DFT results

[HSE06] Mg2LaAu4Zn (R-3m), (10-10) surface, 5.2 Å film: work function = 3.6 eV
[r2SCAN+rVV10] film of Ni₃N (101̄1) on AlSb (110) (remark: this method failed a lab check: work of separation): interface separation energy = 2.83 J/m2
[HSE06] Cu₂InAlS₄ (I4̄), Si substitutional on Al (remark: further charges may be stable): ε(0/+) − E_v = 2.03 eV, E_c − ε(0/+) = 0.03 eV
[HSE06 with spin–orbit coupling] α-Sn (Fd-3m), electrons: peak relaxation-time-normalized power factor at 300 K = 14 ×10¹⁰ W/(m K² s), peak relaxation-time-normalized power factor at 600 K = 38 ×10¹⁰ W/(m K² s), peak relaxation-time-normalized power factor at 900 K = 67 ×10¹⁰ W/(m K² s)